Calculated properties

Calculations on a C interstitial defect in ZnSnO glass (atomic ratio Zn:Sn:O = 20:20:60) (mean value for the sites sampled) with DFT-HSE06 (remark: this method missed its lab check; a learned potential made the glass; only 3 of 6 sites gave a value; often inside a band) yield a vertical (Franck–Condon) +2 → +3 transition level above the VBM of -0.43 eV and a +2 → +3 charge transition level below the conduction band bottom, atoms fixed in the relaxed structure of charge state +2 of 2.99 eV.